Computed values

Crystal  Space group  Theory  Theoretical VBM–CBM gap [eV]  experimental value
theta-TaN  P-6m2  rSCAN  0.00  TaN (ε, hexagonal B35): band gap = 0 eV (a metal, no gap)